| crystal | space group | case | method | remark | result |
|---|---|---|---|---|---|
| C15H15BrN2O3 | P-1, triclinic | - | r2SCAN+rVV10 shifted to the HSE06 gap | - | n(589 nm) at 33° from the a axis 1.62; n (λ = 589 nm, E at 47° to b) 1.80; n(589 nm) at 44° from c 2.04 |
| monoclinic HfO2 | P21/c, monoclinic | H-N pair (H_i–N_i) | HSE06 | H_i–N_i(-2) can rearrange into a lower defect; the host may rearrange around H_i–N_i(-2); H_i–N_i can rearrange into a lower defect | E(2-/0) - E_VBM 3.32 eV; E_CBM - E(2-/0) 2.36 eV |
| Hf2Co | I4/mcm, tetragonal | - | GGA-PBEsol | - | resistivity ρ at 300 K 89.3 μΩ cm |
| Zr12AgIn3 | P4/mmm | - | r²SCAN | - | ratio of absorption cross-section to particle volume for a small sphere suspended in water at wavelengths of 400 to 700 nm 16 μm²/μm³; ratio of absorption cross-section to particle volume for a small sphere suspended in water at wavelengths of 700 to 1350 nm 4.1 μm²/μm³ |